DFT results

When Ag₂BiSbSe₄ (I-4m2, tetragonal) is calculated with r2SCAN+rVV10, the cell volume V (Z = 2) is 383.5 Å³.

When Rh2S3 (Pbcn) is calculated with DFT (r2SCAN), the cell volume V is 315.2 Å³ and the number of atoms in the cell is 20.

We ran MACE-MPA-0 (machine-learned potential) on V5PtC2 (Immm) and found that its cell volume V (16 atoms) is 184.5 Å³.

When half-Heusler LuNiBi (F-43m) is calculated with DFT (r2SCAN), the cell volume V (Z = 4) is 256.3 Å³.

We ran DFT (r2SCAN) on Sc₁₂In₃Ga (P4/mmm, tetragonal) and found that its cell volume V (16 atoms) is 362.6 Å³.

We ran SevenNet-0 (machine-learned potential) on NaLiTa₂O₆ (Pmm2, orthorhombic) and found that its cell volume V is 126.9 Å³ and its number of formula units Z is 1.

We ran MS2 on YAu₂ (I4/mmm, tetragonal) and found that its cell volume V (Z = 2) is 122.3 Å³ and its volume per atom is 20.38 Å³.

We ran SCAN on ScPtAg (I4mm) and found that its cell volume V is 104.5 Å³ and its number of atoms in the cell is 6.

When LaBeSiH (P4/nmm, tetragonal) is calculated with DFT (r2SCAN), the cell volume V (Z = 2) is 125.4 Å³ and the volume per atom is 15.67 Å³.

We ran r2SCAN+rVV10 on NaTlAc2Te4 (P2/m) and found that its cell volume V is 306.5 Å³ and its number of atoms in the cell is 8.

We ran DFT (PBEsol) on Ca4AgO5 (I4/m) and found that its cell volume V is 266.1 Å³ and its number of formula units Z is 2.

When In2W2O5 (P21/c) is calculated with DFT (r2SCAN), the cell volume V (Z = 8) is 1055 Å³.

When GaIn₃O₆ (R3, rhombohedral) is calculated with optB88-vdW, the cell volume V (hexagonal axes) is 373.4 Å³ and the number of atoms in the cell is 30.

We ran rev-vdW-DF2 on Ga2SeS (R3m) and found that its cell volume V (hexagonal axes) is 280.1 Å³ and its number of atoms in the cell is 12.

We ran DFT (r2SCAN) on La₂InTe (Cmcm, orthorhombic) and found that its cell volume V is 541.6 Å³ and its number of atoms in the cell is 16.

When YZn₃ (Pnma, orthorhombic) is calculated with DFT (PBEsol), the cell volume V (Z = 4) is 280.7 Å³ and the volume per atom is 17.55 Å³.